TaNi3 [P21/m] / r2SCAN meta-GGA / unscreened Drude plasma frequency ħω_p: 2.76 eV / minimum Drude plasma frequency over polarization directions: 2.14 eV / lowest plasmon excitation energy: 16.12 eV / solar absorptance of an opaque sample: 43 % / visible transmittance T_vis at a film thickness of 10 nm: 14 % / width of the hyperbolic region: 0.00 eV
Na2UO2(BO3) [Cmcm], (100) surface, ending in NaO over UO3B / r2SCAN+U / local magnetic moment of the topmost U atoms: 0.77 μ_B
tetragonal Al10LiMg4NaTe20 [No. 82] / r2SCAN+rVV10 / elastic shear modulus: 15 GPa / tensile modulus: 38 GPa
Na3Tl3OsO8 [C2/m] / r2SCAN meta-GGA / me* (DOS): 0.83 m0 / conduction-band effective DOS at 300 K: 1.9e+19 cm^-3 / energy distance to the next-lowest conduction band with the same spin orientation: 0.17 eV / mh*: 2.0 m0 / density of states effective mass of holes: 3.0 m0 / effective density of states in the valence band at 300 K: 1.3e+20 cm^-3